Computed values

Within DFT (r2SCAN), P at infinite dilution in ZrPtSi in No. 62 (remark: it replaces Si) is found to have a dissolution energy at saturation of 0.28 eV and a volume change of the host lattice of -1.2 Å³ per solute atom.
Within DFT (r2SCAN), dilute O incorporated on the N sublattice (ON) in Ti4BN2 in No. 63 is found to have a dissolution energy at saturation of 0.03 eV and a volume change of the host lattice of -0.3 Å³ per solute atom.
Within DFT (r2SCAN), Te at infinite dilution in delta-dinickel silicide (remark: it replaces Si) is found to have a dissolution energy at saturation of 2.10 eV and a volume change of the host lattice of 11.0 Å³ per solute atom.
Within DFT (r2SCAN), a dilute Sn solute in MnP-type NiSi in Pnma (remark: it replaces Si) is found to have a dissolution energy at saturation of 1.08 eV and a volume change of the host lattice of 9.1 Å³ per solute atom.
Within DFT (r2SCAN), Sn at infinite dilution in Sc3In in No. 221 (remark: it replaces In) is found to have a dissolution energy at saturation of 0.02 eV and a volume change of the host lattice of -0.8 Å³ per solute atom.
Within DFT (r2SCAN), Sc at infinite dilution in BaIr2Al9 in No. 191 (remark: it replaces Al) is found to have a dissolution energy at saturation of 1.80 eV, a volume change of the host lattice of 11.9 Å³ per solute atom and a vacancy–solute binding energy at the most strongly binding neighbor site of 1.11 eV.
Within DFT (r2SCAN), Hf at infinite dilution in Co2FeAl in No. 225 (remark: it replaces Fe) is found to have a dissolution energy at saturation of 0.72 eV, a volume change of the host lattice of 9.4 Å³ per solute atom and a solute magnetic moment of -0.2 μ_B.
Within DFT (r2SCAN), Rh at infinite dilution in L10 NiPt in No. 123 (remark: it replaces Pt) is found to have a dissolution energy at saturation of 0.06 eV, a volume change of the host lattice of -1.3 Å³ per solute atom and a solute magnetic moment of 1.0 μ_B.
Al at infinite dilution in C49-titanium disilicide was studied in DFT (r2SCAN) (remark: it replaces Si), where its dissolution energy at saturation equals 0.02 eV and its volume change of the host lattice equals 2.2 Å³ per solute atom.
Ni at infinite dilution in HoMn4Al8 in No. 139 was studied in DFT (r2SCAN) (remark: it replaces Mn; 4f moments left out), where its dissolution energy at saturation equals 0.24 eV, its volume change of the host lattice equals -3.7 Å³ per solute atom and its solute magnetic moment equals 0.1 μ_B.
Within DFT (r2SCAN), Ir at infinite dilution in WC-type niobium nitride (remark: it replaces Nb) is found to have a dissolution energy at saturation of 3.52 eV and a volume change of the host lattice of 0.4 Å³ per solute atom.
Within DFT (r2SCAN), Bi at infinite dilution in Ti2AlO in No. 194 (remark: it replaces Al) is found to have a dissolution energy at saturation of 0.80 eV and a volume change of the host lattice of 7.2 Å³ per solute atom.
Within DFT (r2SCAN), dilute C incorporated on the Si sublattice (CSi) in CoNiSi4 in No. 123 is found to have a dissolution energy at saturation of 4.33 eV.